| Crystal | Symmetry | Case | Theory | Remark | Result | experiment |
|---|---|---|---|---|---|---|
| Li3Nd2B3O9 | P2_1/c | - | r²SCAN | 4f levels left out | calculated bandgap energy 5.3 eV | - |
| Fe2PtAl intermetallic | F-43m | - | r²SCAN | - | Fe–Al nearest-neighbor distance 2.57 angstrom; Fe–Pt nearest-neighbor distance 2.57 angstrom | - |
| RuSn7Cd8Cu16Te16S16 | Fmm2 | - | r2SCAN+rVV10 | - | cell volume per atom 25 Å³ per atom | - |
| LiRh2Sn intermetallic | Fm-3m | - | GAM | - | lowest ω_opt(Γ) (< 0 if imaginary) 186.9 cm^-1 | - |
| Na2HOCl | P2_1/m | - | GGA-PBEsol | doubtful | directionally averaged hole effective mass (harmonic mean) 2.047 m₀ | - |
| RbLi2As (rubidium lithium arsenide) | R-3m | - | GGA-PBEsol | - | directionally averaged hole effective mass (harmonic mean) 0.292 m₀; isotropic shear modulus μ (Hill approximation) 14.52 GPa; Hill-averaged Young's modulus 35.32 GPa; C11 71.33 GPa; C12 10.41 GPa | - |
| LaYAs2O8 | I-4 | - | r²SCAN | - | calculated bandgap energy 4.9 eV | - |
| Ga2MgSiN4 | I-42m | Li(Mg) | DD-RSH-CAM | further charges may be stable | (-1/0) level relative to the valence band maximum 1.43 eV; (-1/0) level's depth below the conduction band minimum 3.40 eV | - |
| C32H34 | P-1 | - | r2SCAN+rVV10 shifted to the HSE06 gap | - | refractive index extrapolated to infinite wavelength 1.76; ε∞ 3.09; refractive index at a wavelength of 589 nm 1.80; Δn (long-wavelength limit) 0.133; optical anisotropy Δn (589 nm) 0.146; Abbe's number 28 | - |
| MnPt5 intermetallic | Cmmm | transition: Curie | r2SCAN linear response | - | Curie-Weiss temperature from linear response 222 K | - |
| hcp Os (10-10) on a rock-salt MgO (100) substrate | - | - | r2SCAN+rVV10 | this method failed a lab check: work of separation | ideal work of separation 1.06 J/m2 | - |
| amorphous silicon-nitrogen-oxygen (40 at.% Si, 40 at.% N and 20 at.% O) | - | Ta(Si), mean over sites | HSE | this method missed its lab check in oxides; a learned potential made the glass | Et − EV, vertical transition +1 → 0 3.33 eV; vertical charge transition level below the CBM, charge +1 to 0 1.35 eV; Et − EV, vertical transition 0 → +1 1.52 eV; vertical charge transition level below the CBM, charge 0 to +1 3.17 eV; Et − EV, vertical transition 0 → -1 4.54 eV; vertical charge transition level below the CBM, charge 0 to -1 0.15 eV | - |
| Mg8Ir4B (magnesium iridium boride) | Fd-3m | - | r²SCAN | - | electronic density of states at the Fermi level N(EF) 0.36 per eV per atom | - |
| orthorhombic MgGeN2(010) surface | - | N termination above MgGe, from the bulk band edges | HSE | - | surface EA 2.3 eV | - |
| Y6CSb2S3 | C2/m | - | SG4 | - | mean density of states in a window of roughly ±0.4 eV centred on EF 0.307 states/eV per atom | - |
| U2SbAsSe2 | P-4m2 | 1 + 1 superlattice | GGA-PBEsol | - | cell volume per atom 22 Å³ per atom | - |
| LuCmN2 | R-3m | - | r²SCAN | - | cell volume per atom 15 Å³ per atom | - |
| Ho3AsSeS | C2/m | - | r2SCAN+rVV10 | - | minimum plasma frequency over polarization directions 4.59 eV; intermediate principal plasma energy normalized to the largest 0.98; flat-surface absorptance averaged over the solar spectrum 40 %; luminous transmittance in daylight (10 nm film) 86 %; localised surface plasmon Q factor (−ε1/ε2) for 633 nm light 1.22; spectral reflectance at 633 nm 52 % | - |
| gamma'-MoC | P63/mmc | - | SCAN | - | E_form 0.1 eV per atom | MoC (simple hexagonal, P-6m2): formation enthalpy = -0.0435 eV/atom (298 K) |
| Be2SeS | P-4m2 | - | r²SCAN | - | stiffness coefficient c11 183 GPa; stiffness coefficient c12 24.7 GPa; stiffness coefficient c13 57.5 GPa; stiffness coefficient c33 148 GPa; stiffness coefficient c44 78.0 GPa; stiffness coefficient c66 45.6 GPa | - |
| Ba3Zn2As4 (barium zinc arsenide) | C2/m | holes | r2SCAN + spin-orbit coupling | The undoped crystal's own electrons and holes change the coefficient by 10 μV/K or more up to 10²⁰ per cm³ at 300 K, up to 10²⁰ at 600 K and up to 10²⁰ at 900 K, and the second set's often at heavier doping and lower temperature too. Those values, of which some even have their sign reversed, hang on the overlap, and on giving electrons and holes the same relaxation time. r2SCAN can close a real gap. HSE06 gives these bands no gap | thermopower at 300 K for a doping level of 1e+18 cm⁻³ -8 μV/K; thermopower at 300 K for a doping level of 1e+19 cm⁻³ -4 μV/K; thermopower at 300 K for a doping level of 1e+20 cm⁻³ 31 μV/K; thermopower at 300 K for a doping level of 1e+21 cm⁻³ 10 μV/K | - |
| Cu2Sb (copper antimonide) | P4/nmm | - | r2SCAN+SOC | - | mean density of states in a window of roughly ±0.2 eV centred on EF 0.273 states/eV per atom | - |
| As2O3 | P2_1/c | - | r2SCAN+rVV10 | - | E_exfol 18.9 meV Å⁻²; exfoliation energy 45 meV/atom; IE (monolayer) 6.32 eV; electron affinity EEA of the free-standing monolayer 1.57 eV | - |
| amorphous Ti0.68Nb0.32Ox | - | - | r²SCAN | a learned potential made the glass | ε(0) 28.256 | - |